Computed values

Within MS2, Ni2PBr [R3m] (remark: another spin order may be lower) is found to have a net magnetic moment of 1.09 μB per formula unit. Within DFT-PBEsol, Co4CuSn5 [P4/mmm] (remark: another spin order may be lower) is found to have a net magnetic moment of 2.27 μB per formula unit. BiMoO4 [Cmcm] was studied in vdW-DF3-opt2, where its net magnetic moment equals 0.00 μB per formula unit. Within DFT-r2SCAN, La2OF4 [Cc] is found to have a net magnetic moment of 0.00 μB per formula unit. Cr3Li2O8Os [R3m] was studied in DFT-r2SCAN, where its net magnetic moment equals 0.00 μB per formula unit. Within DFT-r2SCAN, Si3Sr2 [Cmcm] is found to have a net magnetic moment of 0.00 μB per formula unit. Within DFT-HSE06, Fe2Ni [Cmcm] is found to have a net magnetic moment of 6.56 μB per formula unit. BaGe3Zn [I-4m2] was studied in DFT-PBEsol, where its net magnetic moment equals 0.00 μB per formula unit. Within DFT-PBEsol, Pd9Si2Zn9 [P2_1/c] is found to have a net magnetic moment of 0.00 μB per formula unit. Within PBE0, HfLi2O4Zn [I-4m2] is found to have a net magnetic moment of 0.00 μB per formula unit. Within DFT-r2SCAN, ScCo4Zn [F-43m] is found to have a net magnetic moment of 5.9 μB per formula unit. Ag2Se4W [I-42m] was studied in r2SCAN+rVV10, where its net magnetic moment equals 0.00 μB per formula unit. Within DFT-r2SCAN, Ag13In2 [P-1] is found to have a net magnetic moment of 0.00 μB per formula unit. FNbO4Zr [P222_1] was studied in DFT-HSE06, where its net magnetic moment equals 0.00 μB per formula unit. Lu2W3O12 [Pbcn] was studied in DFT-r2SCAN, where its net magnetic moment equals 0.00 μB per formula unit. wurtzite-derived cadmium germanium nitride was studied in DFT-r2SCAN, where its net magnetic moment equals 0.00 μB per formula unit.